First-principles data

## rhombohedral Zr2Pd3ZnIn2 (R3m, No. 160)
r²SCAN results
unit-cell volume (hexagonal axes, 24 atoms): 427.4 Å³

## cubic Y6Fe4Pd13 (Im-3m, No. 229)
PBE results
unit-cell volume: 858.4 Å³
number of atoms in the cell: 46

## ScNiGe (P63/mmc)
r²SCAN results
unit-cell volume (6 atoms): 92.70 Å³

## orthorhombic InPd4NiSn2 (Amm2, No. 38)
MACE-MPA-0 (machine-learned potential) results
unit-cell volume (16 atoms): 270.6 Å³
volume per atom: 16.91 Å³

## monoclinic Cd4Sn2Se3S5 (Pm, No. 6)
r²SCAN results
unit-cell volume (14 atoms): 391.4 Å³

## rhombohedral Y2Re3Ir (R-3m, No. 166)
r²SCAN results
unit-cell volume (hexagonal axes): 331.6 Å³
number of formula units Z: 3

## tetragonal CuGaCl4 (P-42c, No. 112)
r²SCAN results
unit-cell volume (Z = 2): 299.0 Å³
volume per atom: 24.92 Å³

## Ag3In2 (C2/m)
PBEsol results
unit-cell volume (Z = 2): 200.4 Å³